DFT results

Compound; Symmetry; Method; Result; experiment
cubic platinum (Pt); #225; r2SCAN; "energy above hull 0.0 meV/atom; cohesive energy 5.68 eV/atom; unenhanced Sommerfeld coefficient 4.52 mJ/(mol K²); density 21.18 g/cm³; states at Fermi level with spin-orbit coupling 1.69 per eV per atom"; cohesive energy = 566 kJ/mol (atomisation enthalpy at 298 K), Sommerfeld coefficient = 6.8 mJ/(mol K²) (low-temperature calorimetry), density = 21.5 g/cm³ (fc cubic, 293 K)
orthorhombic Ca3AlP3; #64; r2SCAN; "vibrational entropy (50 K) 13.3 J/(mol K); vibrational entropy (100 K) 54.6 J/(mol K); vibrational entropy (200 K) 135.8 J/(mol K); vibrational entropy (298 K) 196.0 J/(mol K); vibrational entropy (600 K) 311.5 J/(mol K); vibrational entropy (1000 K) 399.0 J/(mol K)"; -
rhombohedral Co3Sn2Se2; #166; r2SCAN; "energy above hull 155 meV/atom; cohesive energy 3.79 eV/atom; states at Fermi level 0.31 per eV per atom; unenhanced Sommerfeld coefficient 5.04 mJ/(mol K²); density 8.22 g/cm³; formation energy with spin-orbit coupling -0.105 eV/atom"; -
orthorhombic CaNiIn2; #63; r2SCAN; "vibrational entropy (50 K) 18.8 J/(mol K); vibrational entropy (100 K) 58.4 J/(mol K); vibrational entropy (200 K) 117.2 J/(mol K); vibrational entropy (298 K) 154.8 J/(mol K); vibrational entropy (600 K) 223.2 J/(mol K); vibrational entropy (1000 K) 274.0 J/(mol K)"; -
monoclinic Fr6At2Br3; #12; r2SCAN+rVV10; "energy above hull 76 meV/atom; states at Fermi level 0.19 per eV per atom; unenhanced Sommerfeld coefficient 4.8 mJ/(mol K²); density 4.99 g/cm³; formation energy with spin-orbit coupling -1.542 eV/atom"; -
Hf3Co; Pm-3n; PBEsol+DMFT; electronic heat capacity coefficient γ 14.128 mJ/(mol K²); -
Ba6Pt3Bi; P21/m; r2SCAN; "energy above hull 37 meV/atom; cohesive energy 4.01 eV/atom; states at Fermi level 0.49 per eV per atom; unenhanced Sommerfeld coefficient 11.6 mJ/(mol K²); density 6.89 g/cm³; formation energy with spin-orbit coupling -0.808 eV/atom"; -
LiH2AsO4; Pna21; r2SCAN; "isochoric heat capacity (50 K) 21.6 J/(mol K); isochoric heat capacity (100 K) 47.2 J/(mol K); isochoric heat capacity (200 K) 87.2 J/(mol K); isochoric heat capacity (298 K) 113.6 J/(mol K); isochoric heat capacity (600 K) 156.0 J/(mol K); isochoric heat capacity (1000 K) 176.0 J/(mol K)"; -